Calculated properties

Cu1 Ir1 La1 (space group Imma) by r²SCAN → total magnetic moment 0.00 μB/formula unit
Rb4SnCl6 (space group R-3c) by r²SCAN+rVV10 → net moment per formula unit 0.00 μB